{"formula": "monoclinic vanadium(V) oxyfluoride", "sg": "P2_1/c", "xc": "DFT-r2SCAN", "electronic band gap at the r2SCAN level without SOC [eV]": 3.79}
{"formula": "a-SiN1.333", "case": "Sc(Si) defect, averaged over sites, EF = E_VBM, μ_Sc from hcp Sc and μ_Si from elemental Si", "xc": "DFT-r2SCAN", "remark": "the same calculation in HSE06 failed its lab check in oxides; a learned potential made the glass", "ΔHf of the defect, charge state 0 [eV]": 0.44, "ΔHf of the defect, charge state -1 [eV]": 0.70}
{"formula": "InGaSb2(100) [zincblende (110)]/La2SiO5(010) interface", "xc": "r²SCAN+rVV10 with HSE06 band edges", "VBO (film relative to the substrate) [eV]": 3.69, "CBO (film relative to the substrate) [eV]": -2.44}
{"formula": "tetragonal SmZn12", "sg": "I4/mmm", "xc": "DFT-r2SCAN", "formation energy per atom [eV atom⁻¹]": -0.23}
{"formula": "rhombohedral BiGeTe3", "sg": "R-3", "case": "against: InP", "xc": "G₀W₀@r²SCAN", "bandgap calculated with G0W0 [eV]": 0.94}
{"formula": "orthorhombic ScPt2Sn", "sg": "Pmmn", "case": "119Sn Mössbauer spectrum", "xc": "DFT-r2SCAN", "tin isomer shift referenced to SnO2 or CaSnO3 [mm/s]": 1.50, "quadrupole splitting (QS) at the Sn site [mm/s]": 0.63, "electric field gradient (EFG) Vzz at tin nuclei [×10²¹ V/m²]": -7.54, "tin electric field gradient (EFG) asymmetry parameter": 0.04}
{"formula": "triclinic barium zinc pyrophosphate", "sg": "P-1", "case": "at 600 kelvin", "xc": "DFT-r2SCAN", "lattice thermal conductivity along the a axis within a single 100 nm grain [W m⁻¹ K⁻¹]": 1.2, "lattice thermal conductivity κL of an individual 100 nm crystallite along the b axis [W m⁻¹ K⁻¹]": 0.69, "κL along c in a single 100 nm grain [W m⁻¹ K⁻¹]": 0.99}
{"formula": "hexagonal TaVGe", "sg": "P-62m", "xc": "DFT-r2SCAN", "L*": 80, "CIELAB red-green coordinate a*": -2, "CIELAB b*": 2, "C*ab": 3}
{"formula": "monoclinic HfNbCoSi2", "sg": "C2/m", "case": "Ge(Si) defect (next to 3 Co, 4 Hf, 1 Nb and 1 Si), 1 in every 12 substituted", "xc": "DFT-r2SCAN", "lattice parameter along the a axis [angstrom]": 9.624, "unit-cell edge length b [angstrom]": 3.834, "lattice constant c [angstrom]": 9.199, "mean distance between the dopant and its 9 nearest neighbours [angstrom]": 2.585, "ΔV/V (per-atom volumes) [%]": 0.608}
{"formula": "ZnGa2S4", "sg": "P-42m", "case": "at 600 K", "xc": "DFT-r2SCAN", "a-axis phonon thermal conductivity κph [W m⁻¹ K⁻¹]": 7.5, "κ_lat (b axis) [W m⁻¹ K⁻¹]": 7.5, "c-axis lattice thermal conductivity [W m⁻¹ K⁻¹]": 6.3}
{"formula": "Mg3Ag2Au", "sg": "P-3m1", "xc": "DFT-r2SCAN", "reflectance trough wavelength [nm]": 660, "reflectance at the dip [%]": 71}
{"formula": "orthorhombic gallium monoxide", "sg": "Immm", "xc": "DFT-r2SCAN", "highest polar longitudinal optical phonon frequency [cm⁻¹]": 616}
{"formula": "Ba3Sr2N2S2", "sg": "Cm", "xc": "DFT-r2SCAN", "formation energy per atom [eV atom⁻¹]": -1.35}
{"formula": "SmSF(001)/CaSnF6(11-20)", "xc": "r²SCAN+rVV10", "work per unit area to separate the interface into two free surfaces [J m-2]": 0.92, "shortest nearest-neighbor distance across the interface [angstrom]": 2.15, "interface dipole potential [eV]": -0.67}
{"formula": "Ba2RhPd3Ge4", "sg": "P-4m2", "xc": "DFT-r2SCAN", "electron occupation of the 5p subshell per barium atom": 6.0, "Ba 5p-band center vs. EF (occupied states) [eV]": -13.28, "electron occupation of the 4d subshell per rhodium atom": 8.4, "Rh 4d-band center vs. EF (occupied states) [eV]": -2.56, "electron occupation of the 4d subshell per palladium atom": 9.3, "Pd 4d-band center vs. EF (occupied states) [eV]": -3.40}
{"formula": "Co3GeAl2", "sg": "P4/mmm", "xc": "DFT-r2SCAN", "remark": "without LO-TO splitting", "highest phonon wavenumber at q = 0 (without LO–TO splitting) [cm⁻¹]": 384}
{"formula": "tetragonal La2MgAu4Zn3", "sg": "P-4m2", "xc": "DFT-r2SCAN", "orbital-resolved DOS at EF for La 5d (eV⁻¹ per La atom)": 1.34, "orbital-resolved DOS at EF for La 4f (eV⁻¹ per La atom)": 0.15, "orbital-resolved DOS at EF for Au 5d (eV⁻¹ per Au atom)": 0.073, "orbital-resolved DOS at EF for Zn 3d (eV⁻¹ per Zn atom)": 0.009}
{"formula": "CrFeAl", "sg": "I4mm", "xc": "DFT-r2SCAN", "electron occupation of the 3d subshell per chromium atom": 5.1, "Cr 3d-band center vs. EF (occupied states) [eV]": -2.10, "electron occupation of the 3d subshell per iron atom": 6.9, "Fe 3d-band center vs. EF (occupied states) [eV]": -2.07, "electron occupation of the 3p subshell per aluminum atom": 2.5, "Al 3p-band center vs. EF (occupied states) [eV]": -3.71}
{"formula": "orthorhombic YCoGe", "sg": "Pnma", "case": "(100) slab, outermost layer Y, subsurface Co", "xc": "DFT-r2SCAN", "workfunction [eV]": 2.45}
{"formula": "orthorhombic LaRuIn4", "sg": "Cmcm", "xc": "DFT-r2SCAN", "mean Bader effective charge QB of La [e]": 1.42, "mean Bader effective charge QB of Ru [e]": -1.02, "mean Bader effective charge QB of In [e]": -0.10}
{"formula": "tetragonal Ti2MnRh2CoAl2", "sg": "P-4m2", "xc": "PET-OMat-S (machine-learned potential)", "lowest zone-center optical phonon frequency (negative if imaginary) [cm⁻¹]": 152.8}
{"formula": "monoclinic Au3Sn2Bi2", "sg": "C2/m", "xc": "r²SCAN+rVV10", "single-crystal elastic constant C44 [GPa]": 13.5, "single-crystal elastic constant C55 [GPa]": 23.0, "single-crystal elastic constant C66 [GPa]": 20.3, "single-crystal elastic constant C15 [GPa]": -11.8, "single-crystal elastic constant C25 [GPa]": -6.8, "single-crystal elastic constant C35 [GPa]": -9.2}
{"formula": "BaAuZn2Al", "sg": "I4mm", "xc": "DFT-r2SCAN", "ωp [eV]": 4.37, "vF,rms [×10⁵ m/s]": 5.24, "ρ0λ product [×10⁻¹⁶ Ω m²]": 17.4, "lowest free-carrier plasma energy [eV]": 4.19, "ωp,max [eV]": 4.46, "resistivity × MFP along the best axis [×10⁻¹⁶ Ω m²]": 15.2}
{"formula": "Sr2ZrPdO6", "sg": "Fm-3m", "xc": "DFT-HSE06", "remark": "doubtful", "hole effective mass mh* harmonically averaged over directions [m_0]": 2.205}
{"formula": "C15H14O7", "sg": "P21", "xc": "r²SCAN+SOC", "SOC-induced valence-band spin splitting [meV]": 0.00, "magnitude of the conduction-band spin splitting [meV]": 0.00}
{"formula": "CaMn6Ge6", "sg": "P6/mmm", "xc": "DFT-r2SCAN", "remark": "metallic, and in good metals electrons carry most of the heat", "Pugh ratio (K/G)": 1.38, "longitudinal speed of sound [km s⁻¹]": 5.87, "vt [km s⁻¹]": 3.57, "Debye-averaged speed of sound [km s⁻¹]": 3.94, "TD [K]": 479, "minimum lattice thermal conductivity [W m⁻¹ K⁻¹]": 1.2}
{"formula": "cubic CuI(110)/CdSnP2(110) interface", "xc": "r²SCAN+rVV10 with HSE06 band edges", "VBO (film relative to the substrate) [eV]": 0.0480, "CBO (film relative to the substrate) [eV]": 1.40}
{"formula": "tetragonal titanium orthosilicate", "sg": "I-4", "xc": "DFT-PBEsol", "lattice parameter along the a axis [angstrom]": 5.578, "lattice constant c [angstrom]": 7.889, "volumetric mass density [g/cm^3]": 1.893, "average nearest-neighbor distance [angstrom]": 1.651, "longest O–neighbour distance in the first coordination sphere [angstrom]": 1.794}
{"formula": "trigonal YCuZnAs2", "sg": "P3m1", "xc": "HSE06+SOC", "undoped electrical conductivity over relaxation time along the a axis at 300 K [×10¹⁸ per Ω m s]": 0.0014, "undoped electrical conductivity over relaxation time along the a axis at 600 K [×10¹⁸ per Ω m s]": 0.16, "undoped electrical conductivity over relaxation time along the a axis at 900 K [×10¹⁸ per Ω m s]": 1.0, "c-axis electrical conductivity per relaxation time σ/τ of the undoped material at 300 K [×10¹⁸ per Ω m s]": 0.00084, "c-axis electrical conductivity per relaxation time σ/τ of the undoped material at 600 K [×10¹⁸ per Ω m s]": 0.10, "c-axis electrical conductivity per relaxation time σ/τ of the undoped material at 900 K [×10¹⁸ per Ω m s]": 0.70}
{"formula": "cubic SbRh3", "sg": "Pm-3m", "case": "(001) plane strained biaxially by -2.4%", "xc": "DFT-HSE06", "calculated energy gap [eV]": 0.00}
{"formula": "monoclinic bismuth iron molybdate", "xc": "DFT-HSE06", "size of the largest magnetic moment inside any iron atomic sphere [Bohr magnetons]": 3.89, "size of the largest magnetic moment inside any oxygen atomic sphere [Bohr magnetons]": 0.13}
{"formula": "GeTa2O6", "sg": "Cc", "case": "N on O's site, site 4a at 0.42 0.42 0.08", "xc": "DFT-HSE06", "remark": "further charges may be stable", "transition level ε(+2/+3) measured from the VBM [eV]": 0.55, "transition level ε(+2/+3) measured down from the CBM [eV]": 2.75, "transition level ε(+1/+2) measured from the VBM [eV]": 0.63, "transition level ε(+1/+2) measured down from the CBM [eV]": 2.67, "transition level ε(-1/+1) measured from the VBM [eV]": 0.97, "transition level ε(-1/+1) measured down from the CBM [eV]": 2.32}